Simulation summary

C$_{6}$H$_{12}$CaN$_{4}$O$_{9}$S$_{2}$ [P$\bar{1}$] / r²SCAN+rVV10 / mean Bader charge (Ca) 1.69 e / mean Bader charge (C) 0.27 e / mean Bader charge (O) -1.37 e / mean Bader charge (N) -0.82 e / mean Bader charge (H) 0.45 e / mean Bader charge (S) 3.44 e
NbV2Mo [P4/mmm] / r2SCAN meta-GGA / mean Bader charge (Nb) -0.09 e / mean Bader charge (V) 0.41 e / mean Bader charge (Mo) -0.74 e
scandium zirconium germanide (ScZrGe$_{4}$) [Amm2] / r2SCAN meta-GGA / mean Bader charge (Sc) 1.50 e / mean Bader charge (Zr) 1.48 e / mean Bader charge (Ge) -0.75 e
intermetallic Sr$_{4}$Au$_{2}$In$_{5}$ [P2/m] / r2SCAN meta-GGA / mean Bader charge (Sr) 1.34 e / mean Bader charge (Au) -1.14 e / mean Bader charge (In) -0.61 e
intermetallic Ta$_{4}$Mo$_{3}$Rh [Pmmm] / r2SCAN meta-GGA / mean Bader charge (Ta) 0.77 e / mean Bader charge (Mo) -0.56 e / mean Bader charge (Rh) -1.37 e
ScZrFe$_{2}$Ge$_{2}$C [Cm] / r2SCAN meta-GGA / mean Bader charge (Sc) 1.61 e / mean Bader charge (Zr) 1.69 e / mean Bader charge (Fe) 0.24 e / mean Bader charge (Ge) -1.03 e / mean Bader charge (C) -1.72 e
lithium bismuth manganese fluoride (LiBiMnF$_{6}$) [P$\bar{3}$1c] / r²SCAN+U / mean Bader charge (Li) 0.92 e / mean Bader charge (Bi) 2.28 e / mean Bader charge (Mn) 1.65 e / mean Bader charge (F) -0.81 e
RaSr3Cl8 [I4/mmm] / r²SCAN+rVV10 / mean Bader charge (Ra) 1.65 e / mean Bader charge (Sr) 1.66 e / mean Bader charge (Cl) -0.83 e
Sr3Ag2Sn4 [C2/m] / r2SCAN meta-GGA / mean Bader charge (Sr) 1.37 e / mean Bader charge (Ag) -0.54 e / mean Bader charge (Sn) -0.76 e
barium bismuth phosphide (Ba$_{3}$BiP) [Pnma] / r²SCAN+rVV10 / mean Bader charge (Ba) 1.27 e / mean Bader charge (Bi) -1.87 e / mean Bader charge (P) -1.94 e
AcMoO$_{4}$Br [C2/m] / r2SCAN meta-GGA / mean Bader charge (Ac) 2.38 e / mean Bader charge (Mo) 2.75 e / mean Bader charge (O) -1.10 e / mean Bader charge (Br) -0.74 e
intermetallic MnCoNiGa [F$\bar{4}$3m] / r2SCAN meta-GGA / mean Bader charge (Mn) 0.58 e / mean Bader charge (Co) -0.29 e / mean Bader charge (Ni) -0.49 e / mean Bader charge (Ga) 0.20 e
intermetallic La$_{6}$NiRhIr$_{2}$ [R3] / r2SCAN meta-GGA / mean Bader charge (La) 1.15 e / mean Bader charge (Ni) -1.35 e / mean Bader charge (Rh) -1.66 e / mean Bader charge (Ir) -1.96 e
NdHO [P4/nmm] / r2SCAN meta-GGA / mean Bader charge (Nd) 2.10 e / mean Bader charge (O) -1.42 e / mean Bader charge (H) -0.69 e
PtBiAs [P213] / r2SCAN meta-GGA / mean Bader charge (Pt) -0.60 e / mean Bader charge (Bi) 0.64 e / mean Bader charge (As) -0.04 e
intermetallic ZrCoGa$_{2}$ [I4mm] / r2SCAN meta-GGA / mean Bader charge (Zr) 1.49 e / mean Bader charge (Co) -0.87 e / mean Bader charge (Ga) -0.31 e
barium praseodymium scandium oxide (BaPr$_{2}$Sc$_{2}$O$_{7}$) [P4$_{2}$/mnm] / r2SCAN meta-GGA / mean Bader charge (Ba) 1.55 e / mean Bader charge (Pr) 2.17 e / mean Bader charge (Sc) 2.06 e / mean Bader charge (O) -1.43 e
intermetallic Pt$_{12}$AgIn$_{3}$ [P4/mmm] / r2SCAN meta-GGA / mean Bader charge (Pt) -0.32 e / mean Bader charge (Ag) 0.35 e / mean Bader charge (In) 1.16 e
CoSb$_{2}$F$_{12}$ [P$\bar{1}$] / r²SCAN+U+rVV10 / mean Bader charge (Co) 1.61 e / mean Bader charge (Sb) 3.40 e / mean Bader charge (F) -0.70 e
β-Hg(IO$_{3}$)$_{2}$ / r²SCAN+rVV10 / mean Bader charge (Hg) 1.22 e / mean Bader charge (I) 2.71 e / mean Bader charge (O) -1.11 e
LaSiP$_{3}$ [P2$_{1}$/c] / r2SCAN meta-GGA / mean Bader charge (La) 1.76 e / mean Bader charge (Si) 2.06 e / mean Bader charge (P) -1.28 e
intermetallic LaPdPt$_{4}$ [F$\bar{4}$3m] / r2SCAN meta-GGA / mean Bader charge (La) 1.70 e / mean Bader charge (Pd) -0.06 e / mean Bader charge (Pt) -0.41 e
intermetallic BaAg$_{2}$Sn$_{2}$ [I4/mmm] / r2SCAN meta-GGA / mean Bader charge (Ba) 1.29 e / mean Bader charge (Ag) -0.38 e / mean Bader charge (Sn) -0.26 e
palladium iridium oxide (Pd$_{2}$IrO$_{6}$) [Pnnm] / r2SCAN meta-GGA / mean Bader charge (Pd) 1.51 e / mean Bader charge (Ir) 2.01 e / mean Bader charge (O) -0.84 e
magnesium cobalt silicide (Mg$_{6}$Co$_{16}$Si$_{7}$) [Fm$\bar{3}$m] / r2SCAN meta-GGA / mean Bader charge (Mg) 1.59 e / mean Bader charge (Co) -0.54 e / mean Bader charge (Si) -0.12 e
Ca3Ag9Al2 [Immm] / r2SCAN meta-GGA / mean Bader charge (Ca) 1.43 e / mean Bader charge (Ag) -0.65 e / mean Bader charge (Al) 0.78 e
sodium magnesium zirconium sulfide (Na$_{2}$MgZrS$_{4}$) [P2/m] / r2SCAN meta-GGA / mean Bader charge (Na) 0.86 e / mean Bader charge (Mg) 1.71 e / mean Bader charge (Zr) 2.24 e / mean Bader charge (S) -1.42 e
intermetallic VMnPd$_{14}$ [P4/mmm] / r2SCAN meta-GGA / mean Bader charge (V) 1.31 e / mean Bader charge (Mn) 0.98 e / mean Bader charge (Pd) -0.16 e
tin sulfide (Sn$_{2}$S$_{3}$) [P2$_{1}$/m] / r²SCAN+rVV10 / mean Bader charge (Sn) 1.38 e / mean Bader charge (S) -0.92 e
Ni5Pt6 [P2/m] / r2SCAN meta-GGA / mean Bader charge (Ni) 0.45 e / mean Bader charge (Pt) -0.38 e
defect chalcopyrite MnGa$_{2}$S$_{4}$ / r2SCAN meta-GGA / mean Bader charge (Mn) 1.24 e / mean Bader charge (Ga) 1.32 e / mean Bader charge (S) -0.97 e
barium cobalt nickel phosphide (BaCoNiP$_{2}$) [I$\bar{4}$m2] / r2SCAN meta-GGA / mean Bader charge (Ba) 1.30 e / mean Bader charge (Co) 0.26 e / mean Bader charge (Ni) 0.10 e / mean Bader charge (P) -0.84 e